tetragonal perovskite BaTiO$_3$ | derived from HSE06, and from the Bethe-Salpeter equation (on r²SCAN's bands, from G0W0's gap), with any spin-orbit correction | E$_{opt}$ (lowest bright exciton, with any SOC correction): 3.57 eV
NaMgScTeSe$_2$ (space group R3m), gap: G0W0 | the Bethe-Salpeter equation (on r²SCAN's bands, from G0W0's gap), with any spin-orbit correction | E$_{opt}$ (lowest bright exciton, with any SOC correction): 2.35 eV